Compound  Symmetry  Case  Theory  Result
Y2Ir2In  Immm, no. 71  ε_biax = +3% in the (100) plane, all other strains zero  HSE  lowest ω_opt(Γ) (< 0 if imaginary) 69.69 cm-1
Mg3SSe2  Immm, no. 71  -  r²SCAN  lowest ω_opt(Γ) (< 0 if imaginary) 113.0 cm-1; κl,avg (300 K) 6.043 W/m-K; Tr(κL)/3 at 300 K with zero isotopic mass variance 6.162 W/m-K
Mg3N2  P6_3/mmc, no. 194  biaxial ε∥ = -1.5%, (0001) plane  GGA-PBEsol  lowest ω_opt(Γ) (< 0 if imaginary) 135.5 cm-1
CaReF6  R-3  -  SevenNet-0+D3(BJ) (machine-learned potential)  lowest ω_opt(Γ) (< 0 if imaginary) 80.57 cm-1
BiNbO4  I41/a  -  GGA-PBEsol  lowest ω_opt(Γ) (< 0 if imaginary) 70.95 cm-1
Cd4MgZnSe5Te  Cm  -2% biaxial strain in the (001) plane  PET-OMat-S (machine-learned potential)  lowest ω_opt(Γ) (< 0 if imaginary) 33.40 cm-1
Mg2Co3Ga  R-3m, no. 166  ε_biax = +2% in the (0001) plane, all other strains zero  GGA-PBEsol  lowest ω_opt(Γ) (< 0 if imaginary) 131.9 cm-1
Sc3RhZn2  P4/mmm, no. 123  cell parameters taken from Y3RhZn2  PET-OMat-S (machine-learned potential)  lowest ω_opt(Γ) (< 0 if imaginary) 59.57 cm-1